According to r²SCAN+rVV10, Sr2Pt3AgBi4 in P-4m2 has a DOS at EF with SOC of 0.33 per eV per atom.